With r²SCAN+rVV10 with HSE06 band edges, we obtain for the LuN(100)/SnO2(110) interface a valence offset (film less substrate) of 3.42 eV and a conduction offset (film less substrate) of 1.63 eV.
Calculations on RbCu4Se3 (P4/mmm) with r²SCAN yield a magnetic moment of 0.0 μB per atom.